Formula	Space group	Functional	Result
CaRh3SnSi	P-6m2	DFT (r2SCAN)	3p orbital population per Si atom (occupied states) 2.7; DOS-weighted average of E − EF over occupied Si 3p states -3.96 eV
Cs₃CrSe₄	Aem2, #39	r2SCAN+rVV10	5p orbital population per Cs atom (occupied states) 6.0; DOS-weighted average of E − EF over occupied Cs 5p states -8.66 eV; 3d orbital population per Cr atom (occupied states) 4.9; DOS-weighted average of E − EF over occupied Cr 3d states -2.63 eV; 4p orbital population per Se atom (occupied states) 4.8; DOS-weighted average of E − EF over occupied Se 4p states -2.02 eV
La₂YFeSn	P4/mmm, #123	DFT (r2SCAN)	5d orbital population per La atom (occupied states) 2.4; DOS-weighted average of E − EF over occupied La 5d states -1.85 eV; 4f orbital population per La atom (occupied states) 0.3; DOS-weighted average of E − EF over occupied La 4f states -1.14 eV; 4d orbital population per Y atom (occupied states) 1.8; DOS-weighted average of E − EF over occupied Y 4d states -1.58 eV
CaRu₂Si₂	I4/mmm, #139	DFT (r2SCAN)	4d orbital population per Ru atom (occupied states) 7.7; DOS-weighted average of E − EF over occupied Ru 4d states -2.38 eV; 3p orbital population per Si atom (occupied states) 2.9; DOS-weighted average of E − EF over occupied Si 3p states -3.43 eV
CaRh₂PdB	P4/mmm, #123	DFT (r2SCAN)	4d orbital population per Rh atom (occupied states) 8.5; DOS-weighted average of E − EF over occupied Rh 4d states -1.99 eV; 4d orbital population per Pd atom (occupied states) 9.3; DOS-weighted average of E − EF over occupied Pd 4d states -3.10 eV; 2p orbital population per B atom (occupied states) 2.5; DOS-weighted average of E − EF over occupied B 2p states -3.97 eV
ZnNiSnF₆	P312, #149	r2SCAN+U	5p orbital population per Sn atom (occupied states) 0.6; normalized first moment of the occupied Sn 5p projected density of states about the VBM -4.83 eV; 2p orbital population per F atom (occupied states) 5.7; normalized first moment of the occupied F 2p projected density of states about the VBM -4.34 eV
C₃H₂₀Cl₂N₂O₅Pt	P1̄, #2	r2SCAN+rVV10	2p orbital population per C atom (occupied states) 3.1; normalized first moment of the occupied C 2p projected density of states about the VBM -5.02 eV; 2p orbital population per O atom (occupied states) 5.0; normalized first moment of the occupied O 2p projected density of states about the VBM -3.51 eV; 3p orbital population per Cl atom (occupied states) 5.4; normalized first moment of the occupied Cl 3p projected density of states about the VBM -2.19 eV
La₂PBr₂	P3̄m1, #164	r2SCAN+rVV10	5d orbital population per La atom (occupied states) 1.9; 4f orbital population per La atom (occupied states) 0.2; DOS-weighted average of E − EF over occupied La 4f states -2.80 eV; 3p orbital population per P atom (occupied states) 3.8; DOS-weighted average of E − EF over occupied P 3p states -2.71 eV; 4p orbital population per Br atom (occupied states) 5.3
Cu₂NbV₃(PO₄)₆	P1, #1	r2SCAN+U	3d orbital population per Cu atom (occupied states) 9.4; normalized first moment of the occupied Cu 3d projected density of states about the VBM -2.14 eV; 4d orbital population per Nb atom (occupied states) 2.5; normalized first moment of the occupied Nb 4d projected density of states about the VBM -6.49 eV; 3d orbital population per V atom (occupied states) 3.0; normalized first moment of the occupied V 3d projected density of states about the VBM -2.98 eV
CaPdIn	P6̄2m, #189	DFT (r2SCAN)	4d orbital population per Pd atom (occupied states) 9.5; DOS-weighted average of E − EF over occupied Pd 4d states -3.04 eV; 5s orbital population per In atom (occupied states) 1.4; DOS-weighted average of E − EF over occupied In 5s states -5.47 eV; 5p orbital population per In atom (occupied states) 2.4; DOS-weighted average of E − EF over occupied In 5p states -2.33 eV
AgRuO₄F	C2/m, #12	DFT (r2SCAN)	2p orbital population per F atom (occupied states) 5.7; normalized first moment of the occupied F 2p projected density of states about the VBM -2.65 eV
YbPd2Sn	Fm-3m	DFT (r2SCAN)	5s orbital population per Sn atom (occupied states) 1.2; DOS-weighted average of E − EF over occupied Sn 5s states -7.84 eV; 5p orbital population per Sn atom (occupied states) 2.7; DOS-weighted average of E − EF over occupied Sn 5p states -3.09 eV
Tb₅Ni₂In₄	Pbam, #55	DFT (r2SCAN)	5p orbital population per In atom (occupied states) 2.3; DOS-weighted average of E − EF over occupied In 5p states -2.15 eV
CaCr₂(PO₄)₂	P1̄, #2	r2SCAN+U	3d orbital population per Cr atom (occupied states) 4.4; normalized first moment of the occupied Cr 3d projected density of states about the VBM -1.90 eV; 3p orbital population per P atom (occupied states) 1.0; normalized first moment of the occupied P 3p projected density of states about the VBM -7.59 eV; 2p orbital population per O atom (occupied states) 5.1; normalized first moment of the occupied O 2p projected density of states about the VBM -5.41 eV
Sc₄Pd₂Zn	R3̄m, #166	DFT (r2SCAN)	3d orbital population per Sc atom (occupied states) 1.8; DOS-weighted average of E − EF over occupied Sc 3d states -1.83 eV; 4d orbital population per Pd atom (occupied states) 9.2; DOS-weighted average of E − EF over occupied Pd 4d states -3.87 eV; 3d orbital population per Zn atom (occupied states) 9.9; DOS-weighted average of E − EF over occupied Zn 3d states -7.34 eV
Ag₂Ga₆Al	P6̄m2, #187	DFT (r2SCAN)	4d orbital population per Ag atom (occupied states) 9.8; DOS-weighted average of E − EF over occupied Ag 4d states -5.27 eV; 4s orbital population per Ga atom (occupied states) 1.2; DOS-weighted average of E − EF over occupied Ga 4s states -5.47 eV; 4p orbital population per Ga atom (occupied states) 1.9; DOS-weighted average of E − EF over occupied Ga 4p states -4.32 eV
Ra₂TeSe₂	I4/mmm, #139	r2SCAN+rVV10	5s orbital population per Te atom (occupied states) 1.9; normalized first moment of the occupied Te 5s projected density of states about the VBM -10.14 eV; 5p orbital population per Te atom (occupied states) 4.6; normalized first moment of the occupied Te 5p projected density of states about the VBM -1.89 eV; 4p orbital population per Se atom (occupied states) 5.2; normalized first moment of the occupied Se 4p projected density of states about the VBM -1.64 eV
BaZrSiO5	C2/c	DFT (r2SCAN)	2p orbital population per O atom (occupied states) 5.1; normalized first moment of the occupied O 2p projected density of states about the VBM -1.97 eV
Cu₂ZnO₄	R3m, #160	DFT (r2SCAN)	3d orbital population per Cu atom (occupied states) 9.0; DOS-weighted average of E − EF over occupied Cu 3d states -3.32 eV; 3d orbital population per Zn atom (occupied states) 9.9; DOS-weighted average of E − EF over occupied Zn 3d states -4.85 eV; 2p orbital population per O atom (occupied states) 5.1; DOS-weighted average of E − EF over occupied O 2p states -3.37 eV
Sc4W2Al3C3	C2/c	DFT (r2SCAN)	3d orbital population per Sc atom (occupied states) 1.9; DOS-weighted average of E − EF over occupied Sc 3d states -2.27 eV; 5d orbital population per W atom (occupied states) 4.8; DOS-weighted average of E − EF over occupied W 5d states -3.13 eV; 3p orbital population per Al atom (occupied states) 2.3; DOS-weighted average of E − EF over occupied Al 3p states -2.58 eV
K₂GdF₆	P6̄2m, #189	DFT (r2SCAN)	2p orbital population per F atom (occupied states) 5.6; normalized first moment of the occupied F 2p projected density of states about the VBM -1.22 eV
Cs2AgScI6	Fm-3m	r2SCAN+rVV10	5p orbital population per Cs atom (occupied states) 6.0; normalized first moment of the occupied Cs 5p projected density of states about the VBM -7.52 eV; 4d orbital population per Ag atom (occupied states) 9.9; normalized first moment of the occupied Ag 4d projected density of states about the VBM -2.77 eV; 3d orbital population per Sc atom (occupied states) 1.6; 5p orbital population per I atom (occupied states) 5.5
Cs₂AgAuH₆	I4/mmm, #139	DFT (r2SCAN)	1s orbital population per H atom (occupied states) 1.3; normalized first moment of the occupied H 1s projected density of states about the VBM -2.72 eV
Hf6RuSb2	P-62m	DFT (r2SCAN)	5d orbital population per Hf atom (occupied states) 3.1; DOS-weighted average of E − EF over occupied Hf 5d states -2.01 eV; 4d orbital population per Ru atom (occupied states) 7.3; DOS-weighted average of E − EF over occupied Ru 4d states -2.73 eV; 5s orbital population per Sb atom (occupied states) 1.4; DOS-weighted average of E − EF over occupied Sb 5s states -10.55 eV
Mn₂Pd₅Pt₂	P1̄, #2	DFT (r2SCAN)	3d orbital population per Mn atom (occupied states) 5.4; DOS-weighted average of E − EF over occupied Mn 3d states -2.97 eV; 4d orbital population per Pd atom (occupied states) 9.3; DOS-weighted average of E − EF over occupied Pd 4d states -2.63 eV; 5d orbital population per Pt atom (occupied states) 9.1; DOS-weighted average of E − EF over occupied Pt 5d states -3.06 eV
Hf2TaAg	P4/mmm	DFT (r2SCAN)	5d orbital population per Hf atom (occupied states) 3.1; DOS-weighted average of E − EF over occupied Hf 5d states -1.95 eV; 5d orbital population per Ta atom (occupied states) 3.9; DOS-weighted average of E − EF over occupied Ta 5d states -2.02 eV; 4d orbital population per Ag atom (occupied states) 9.7; DOS-weighted average of E − EF over occupied Ag 4d states -5.58 eV
LaYAu	P4/nmm, #129	DFT (r2SCAN)	5d orbital population per Au atom (occupied states) 9.5; DOS-weighted average of E − EF over occupied Au 5d states -5.02 eV
YHfNi₂Al₄	Amm2, #38	DFT (r2SCAN)	4d orbital population per Y atom (occupied states) 2.3; DOS-weighted average of E − EF over occupied Y 4d states -2.50 eV; 5d orbital population per Hf atom (occupied states) 3.1; DOS-weighted average of E − EF over occupied Hf 5d states -2.25 eV; 3d orbital population per Ni atom (occupied states) 8.9; DOS-weighted average of E − EF over occupied Ni 3d states -2.37 eV
Y₃AlTe₆	Cmc2₁, #36	r2SCAN+rVV10	4d orbital population per Y atom (occupied states) 1.8; 3p orbital population per Al atom (occupied states) 1.8; 5s orbital population per Te atom (occupied states) 1.7; normalized first moment of the occupied Te 5s projected density of states about the VBM -10.66 eV; 5p orbital population per Te atom (occupied states) 4.6; normalized first moment of the occupied Te 5p projected density of states about the VBM -2.17 eV
MoFe3Pt12	P4/mmm	DFT (r2SCAN)	4d orbital population per Mo atom (occupied states) 5.1; DOS-weighted average of E − EF over occupied Mo 4d states -3.59 eV; 3d orbital population per Fe atom (occupied states) 6.3; DOS-weighted average of E − EF over occupied Fe 3d states -4.21 eV; 5d orbital population per Pt atom (occupied states) 9.0; DOS-weighted average of E − EF over occupied Pt 5d states -3.80 eV
C₃₀H₂₄CdN₄O₈	P1̄, #2	r2SCAN+rVV10	2p orbital population per C atom (occupied states) 2.7; normalized first moment of the occupied C 2p projected density of states about the VBM -5.00 eV; 2p orbital population per O atom (occupied states) 4.8; normalized first moment of the occupied O 2p projected density of states about the VBM -3.26 eV
MgTi₄GaC₂	P6̄m2, #187	DFT (r2SCAN)	3d orbital population per Ti atom (occupied states) 2.8; DOS-weighted average of E − EF over occupied Ti 3d states -2.09 eV; 4s orbital population per Ga atom (occupied states) 1.2; DOS-weighted average of E − EF over occupied Ga 4s states -5.81 eV; 4p orbital population per Ga atom (occupied states) 2.3; DOS-weighted average of E − EF over occupied Ga 4p states -2.43 eV